Computed values

compound	space group	functional	electron band mass [m_0]
orthorhombic BaBi2OSr3	#71	HSE12+SOC	0.22